DFT results

Calculations on BaTiO3 (100) (Amm2) with a ZnTe (100) (F-43m) overlayer with r²SCAN+rVV10 with HSE06 band edges yield a valence offset (film less substrate) of 3.19 eV and a conduction offset (film less substrate) of 1.71 eV. Calculations on Ni2Pt3Zn (No. 123) with r2SCAN meta-GGA yield a mean Bader basin volume (Ni) of 9.9 Å³, a mean Bader basin volume (Pt) of 17.0 Å³ and a mean Bader basin volume (Zn) of 10.1 Å³. With r2SCAN meta-GGA, we obtain for ordered Cs0.5K1.5ZnH4 (No. 164) a field gradient Vzz (Cs) of -15.8 ×10²¹ V/m², a field gradient's asymmetry (Cs) of 0.00, a quadrupole coupling size (Cs) of 1.31 MHz, a highest NQR line (Cs) of 0.280 MHz, a field gradient Vzz (Zn) of 0.165 ×10²¹ V/m² and a field gradient's asymmetry (Zn) of 0.00. With DFT (PBEsol), we obtain for ordered Cd0.25Zn0.75Se0.75Te0.25 (No. 25) (+2.4% strain applied along the [010] axis) a volume of 25.3 Å³/atom. Calculations on SrRh2P2 (P3221) with r2SCAN meta-GGA yield a calculated band gap of 0.17 eV. Calculations on C7H6K3N3O4PbS3 (No. 11) with r²SCAN+rVV10 yield a mean Bader charge (S) of 0.11 e. With r²SCAN with HSE06 band edges, we obtain for thulium replacing gallium in luzonite Ga0.75Al0.25As (No. 215) (at the allowed chemical potentials that minimize its formation energy) a formation energy with Fermi level at valence band top (charge +1) of 2.71 eV, a formation energy with Fermi level at valence band top (charge 0) of 2.15 eV and a formation energy with Fermi level at valence band top (charge -1) of 4.45 eV. With r²SCAN+rVV10, we obtain for LaSn2Bi2 (No. 63) a mean Bader basin volume (La) of 23.9 Å³, a mean Bader basin volume (Sn) of 28.3 Å³ and a mean Bader basin volume (Bi) of 33.5 Å³. Calculations on monolayer PtSe2/Nb2CS2 with r²SCAN+rVV10 yield a unrelaxed work of separation of 0.306 J/m², a spacing of 3.262 Å, a work function of the contact of 5.754 eV and a change of vacuum level on adding the sheet of -0.285 eV. Calculations on Ba2CeZnSe5 (No. 36) with r²SCAN+rVV10 yield a calculated band gap of 0.68 eV. With r²SCAN with HSE06 band edges, we obtain for Cl_O in MgHf2O5 (No. 63) (direct coordinates 0 0.77 0.25, Wyckoff symbol 4c) (remark: further charges may be stable) a unpaired electrons (charge +1) of 0.00, a unpaired electrons (charge 0) of 1 and a unpaired electrons (charge -1) of 0.00. With r²SCAN+rVV10, we obtain for C11H16N2O2SiW (P-1) a field gradient Vzz (W) of 9.22 ×10²¹ V/m², a field gradient's asymmetry (W) of 0.61, a field gradient Vzz (Si) of 2.33 ×10²¹ V/m² and a field gradient's asymmetry (Si) of 0.26.